rhombohedral La2SnTe (R-3m, rhombohedral) (temperature: 300) was studied in Boltzmann equation in the hybrid HSE06 (remark: without scattering by electrons; metallic, and in good metals electrons carry most of the heat; the lattice part leaves out scattering by electrons, so may be too high), where its orientation-averaged phonon thermal conductivity at 300 K calculated with the HSE06 hybrid functional equals 13.3 W/m-K, its min. principal κL (300 K, BTE, HSE06) equals 12.84 W/m-K and its lattice thermal conductivity anisotropy ratio κ_max/κ_min at 300 K (BTE, HSE06) equals 1.06.